Formula; Symmetry; Theory; Remark; Result
TiZrPbCaO₆; #39; DFT (PBEsol); -; unit-cell volume (Z = 4) 523.6 Å³
PbB₂HfS₆; #148; DFT (PBEsol); -; "unit-cell volume (hexagonal axes) 641.5 Å³; number of formula units Z 3"
MoW₂Ta; #71; TM; -; "unit-cell volume 129.7 Å³; number of formula units Z 2; volume per atom 16.21 Å³"
V₃K₅Br₁₂; #189; r²SCAN+U+rVV10; -; "unit-cell volume (Z = 1) 593.2 Å³; volume per atom 29.66 Å³"
LiO₂; #225; DFT-LDA; -; "unit-cell volume 89.87 Å³; number of atoms in the cell 12"
MgCsAs; #129; rSCAN; -; unit-cell volume (6 atoms) 186.9 Å³
Pt₆MnU; #123; r2SCAN meta-GGA; -; unit-cell volume (8 atoms) 131.2 Å³
GaInO₃; #62; r2SCAN meta-GGA; -; "unit-cell volume 211.7 Å³; number of atoms in the cell 20"
2H delafossite GaCuO₂; -; SevenNet-l3i5+D3(BJ) (machine-learned potential); -; "unit-cell volume 88.58 Å³; number of atoms in the cell 8"
AlTi₃C₂; #194; HSE06 hybrid DFT; -; unit-cell volume (Z = 2) 149.9 Å³
MoAl₂Sr₃O₉; #164; PET-MAD-S 1.6+D3(BJ) (machine-learned potential); -; "unit-cell volume 167.8 Å³; number of atoms in the cell 15"
Mg16Ge16Sb31N; P2; HSEsol; -; unit-cell volume (64 atoms) 1898 Å³
Na₆CS; #187; DFT (PBEsol); -; "unit-cell volume 168.7 Å³; number of formula units Z 1; volume per atom 21.08 Å³"
LiCu2VSe2S2; P2; DFT (PBEsol); -; "unit-cell volume 174.7 Å³; number of formula units Z 1"
TiSiN₂O; #9; DFT (PBEsol); -; "unit-cell volume 282.3 Å³; number of atoms in the cell 20; volume per atom 14.12 Å³"
NbRbO₃; #99; DFT (PBE); -; unit-cell volume (5 atoms) 84.59 Å³
ScNaSnS4; Imma; DFT (PBEsol); -; unit-cell volume (Z = 4) 647.3 Å³
MoTeO6; Pmn21; rev-vdW-DF2; -; "unit-cell volume 194.7 Å³; number of atoms in the cell 16; volume per atom 12.17 Å³"
BeS₂; #66; DFT (PBEsol); -; "unit-cell volume 247.5 Å³; number of formula units Z 4; volume per atom 20.62 Å³"
Y2Ir6B; Fm-3m; r²SCAN+rVV10; -; "unit-cell volume 546.8 Å³; number of formula units Z 4"
TlCsF₂; #38; PET-MAD-S 1.6 (machine-learned potential); -; "unit-cell volume 203.4 Å³; number of formula units Z 2; volume per atom 25.43 Å³"
KCu4Br5; I-4; r²SCAN+rVV10; -; "unit-cell volume 507.2 Å³; number of atoms in the cell 20"
monoclinic Mo₃Al₂O₁₂; -; PBE+D3; D3 may have made this false; "unit-cell volume 2033 Å³; number of formula units Z 8"
Zn₂AlBa; #225; DFT (PBEsol); -; "unit-cell volume (Z = 4) 358.6 Å³; volume per atom 22.41 Å³"
Zn₄SSe₃; #156; AM05; -; "unit-cell volume 178.3 Å³; number of formula units Z 1"
AgInO₅As; #11; r²SCAN+rVV10; -; "unit-cell volume 398.7 Å³; number of atoms in the cell 32"
Sn₂La₃Ca₃; #47; DFT (PBEsol); -; "unit-cell volume (Z = 1) 245.3 Å³; volume per atom 30.66 Å³"
ScLiSi; #216; r²SCAN+rVV10; -; "unit-cell volume 245.0 Å³; number of formula units Z 4"
InN; #216; PET-MAD-S 1.6 (machine-learned potential); -; "unit-cell volume 124.8 Å³; number of formula units Z 4"
half-Heusler IrTiSb; -; DFT (PBEsol); -; unit-cell volume (Z = 4) 227.6 Å³
Ni₃PtGe₂Si₂; #6; PET-OMat-S (machine-learned potential); -; "unit-cell volume 110.2 Å³; number of formula units Z 1; volume per atom 13.78 Å³"
Sn₇Co₄Ge; #38; r2SCAN meta-GGA; -; "unit-cell volume 422.6 Å³; number of formula units Z 2"